DFT results

Q: What does r2SCAN+U give for RbUPuO<sub>6</sub> in C2/m?
A: The conventional cell volume is 693.0 Å³, the number of formula units Z is 4 and the volume per atom is 19.25 Å³.

Q: What does r2SCAN give for LaMnSi<sub>2</sub> in Cmcm?
A: The unit cell volume (16 atoms) is 314.1 Å³.

Task: estimate the r2SCAN+rVV10 result for C<sub>6</sub>H<sub>15</sub>BrN<sub>2</sub>O<sub>4</sub> in P2<sub>1</sub>.
Answer: conventional cell volume (Z = 2) 521.4 Å³ and volume per atom 9.310 Å³

Q: What does PET-MAD-S 1.6 (machine-learned potential) give for Nb<sub>4</sub>Al<sub>2</sub>CN in P-3m1?
A: The unit cell volume is 114.3 Å³, the number of formula units Z is 1 and the volume per atom is 14.28 Å³.